## orthorhombic NbTmSr2O6 (Imm2)
r²SCAN results
remark: 4f levels left out
spontaneous polarization: 23.9 μC/cm²
upper limit of the energy barrier to polarisation reversal: 1.3 meV/atom
upper limit on the depth of the polar energy well: 1.3 meV/atom
ideal polarisation reversal field (upper limit): 1.0 MV/cm
E_nonpolar − E_polar: 1.3 meV/atom

## SrBi2ZrO6 (R3)
r²SCAN results
spontaneous polarization: 108 μC/cm²
upper limit of the energy barrier to polarisation reversal: 189 meV/atom
upper limit on the depth of the polar energy well: 17.6 meV/atom
ideal polarisation reversal field (upper limit): 67.4 MV/cm
E_nonpolar − E_polar: 17.6 meV/atom

## orthorhombic WNbCsO6 (Ima2)
r2SCAN, at 0 K, by one route results
spontaneous polarization: 37.9 μC/cm²

## orthorhombic TaBiO4 (Pnc2)
r²SCAN results
spontaneous polarization: 7.6 μC/cm²
upper limit of the energy barrier to polarisation reversal: 20.9 meV/atom
upper limit on the depth of the polar energy well: 20.9 meV/atom
E_nonpolar − E_polar: 20.9 meV/atom

## MgCd2O3 (Cmc21)
r²SCAN results
spontaneous polarization: 64.5 μC/cm²
upper limit of the energy barrier to polarisation reversal: 18.5 meV/atom
upper limit on the depth of the polar energy well: 6.0 meV/atom
ideal polarisation reversal field (upper limit): 12.3 MV/cm
E_nonpolar − E_polar: 6.0 meV/atom

## orthorhombic InLiS2 (Pna21)
r²SCAN results
spontaneous polarization: 55.8 μC/cm²
upper limit of the energy barrier to polarisation reversal: 80.0 meV/atom
upper limit on the depth of the polar energy well: 80.0 meV/atom
ideal polarisation reversal field (upper limit): 24.4 MV/cm
E_nonpolar − E_polar: 80.0 meV/atom